Holes in K3VO3S (P21/m) was studied in HSE06+SOC (remark: The holes are so heavy that they may hop rather than move in bands, which the calculation assumes), where its Seebeck coefficient α for a doping density of 1e+18/cm³ at 600 K equals 792 μV/K, its Seebeck coefficient α for a doping density of 1e+19/cm³ at 600 K equals 593 μV/K, its Seebeck coefficient α for a doping density of 1e+20/cm³ at 600 K equals 394 μV/K and its Seebeck coefficient α for a doping density of 1e+21/cm³ at 600 K equals 193 μV/K.